With DFT (PBEsol), we obtain for WN (space group P6₃mc, #186) a volume of the conventional unit cell of 159.4 Å³ and a number of formula units Z of 8.
With MEAM (force field), we obtain for 10H-SiC (space group P3m1) a volume of the conventional unit cell of 207.0 Å³ and a number of formula units Z of 10.
With DFT (r2SCAN), we obtain for CSi₃ (space group C2/m, #12) a volume of the conventional unit cell (Z = 4) of 240.6 Å³.
With DFT (PBE), we obtain for Lu₅Cr₂In₂Al₂ (space group Pbam, #55) a volume of the conventional unit cell of 492.1 Å³ and a number of atoms in the cell of 22.
Calculations on ZnGeO3 (space group R3m) with PBE+D3(BJ) yield a volume of the conventional unit cell (hexagonal axes) of 178.1 Å³, a number of atoms in the cell of 15 and a volume per atom of 11.87 Å³.
With DFT (r2SCAN), we obtain for Ni₇Pt₄ (space group P1̄, #2) a volume of the conventional unit cell (Z = 1) of 138.3 Å³ and a volume per atom of 12.57 Å³.
With DFT (r2SCAN), we obtain for Ca₃Al₂Ge₄ (space group C2/m, #12) a volume of the conventional unit cell of 418.5 Å³ and a number of atoms in the cell of 18.
Calculations on BaSrPBr (space group R3m, #160) with DFT (r2SCAN) yield a volume of the conventional unit cell (hexagonal axes, Z = 3) of 416.6 Å³.